potassium tin phosphide KSnP (space group R3m) by HSE06 -> E_f -0.37 eV atom⁻¹
KNO (space group C2/m) by r2SCAN shifted to the HSE06 gap -> refractive index along the b axis at 589 nm 1.48, RI at 589 nm (20° from the c axis) 1.54, refractive index at 589 nm in a direction 34° from the a axis 1.99
Sr3Hg2Mg2P4 (space group P-3m1) by HSE06 -> E_f -0.79 eV atom⁻¹
Hf2AlN3 (space group Immm), on the lattice of Hf2ZrN3 by PET-OMat-S (machine-learned potential) -> softest optical mode frequency at q = 0 (negative if unstable) -39.23 cm-1
Mg7(PO4)2(OH)8 (space group P2_1/c) by r2SCAN -> G 56.3 GPa, Young's modulus 140 GPa, Poisson's ratio σ 0.24, density 2.83 g cm⁻³, B 87.2 GPa, elastic anisotropy (universal index) 0.35
ordered In0.4Ga0.6Sb (space group Imm2) by r2SCAN (remark: without LO-TO splitting) -> top zone-centre optical mode 215 cm-1
intermetallic NbCo4Al (space group F-43m), Zn on the Al site (ZnAl), 1 in 4 by PET-OMat-S (machine-learned potential) -> substitution energy 0.79 eV
calcium tantalum niobium nitride Ca3Ta3NbN8 (space group R-3m) by HSE06 -> calculated band gap E_g 0.00 eV
calcium oxide CaO, Na on the Ca site (NaCa), in the growth that favours it most by r2SCAN with HSE06 band edges (remark: further charges may be stable) -> midgap formation energy -0.94 eV
ordered WS1.5Te0.5 (space group P3m1), +2% uniaxial strain along [11-20] by HSE06+D3(BJ) -> calculated band gap E_g 0.66 eV
HfZrGeC (space group P-6m2) by r2SCAN -> Hf-site V_zz 3.62 ×10²¹ V/m², electric field gradient asymmetry η at the hafnium nucleus 0.00, absolute value of the nuclear quadrupole coupling constant of hafnium 295 MHz, highest nuclear quadrupole resonance frequency of hafnium 63.2 MHz, Zr-site V_zz 1.06 ×10²¹ V/m², electric field gradient asymmetry η at the zirconium nucleus 0.00
amorphous SiO1.45N0.36 by r2SCAN+rVV10 (remark: a learned potential made the glass) -> density 2.51 g cm⁻³
ordered Hf0.5Zr0.5CoSb (space group Pm) by r2SCAN -> Bader volume averaged over Hf sites 14.6 Å3, Bader volume averaged over Zr sites 14.5 Å3, Bader volume averaged over Co sites 15.7 Å3, Bader volume averaged over Sb sites 25.1 Å3
calcium iridium palladium silicide Ca2Ir3PdSi4 (space group P-4m2) by r2SCAN -> resistivity–mean free path product along the worst axis 29.3 ×10⁻¹⁶ Ω m²
Li4TaN3 (space group Ibca), at 300 K by r2SCAN -> frequency at 50% cumulative lattice thermal conductivity for 100 nm grains 77 cm-1, frequency at 90% cumulative lattice thermal conductivity for 100 nm grains 323 cm-1
ordered Zr0.5Ti0.5Co (space group P4/mmm) by r2SCAN -> C_abs/V of a small sphere in water (400–700 nm) 9.4 μm²/μm³, C_abs/V of a small sphere in water (700–1350 nm) 6.5 μm²/μm³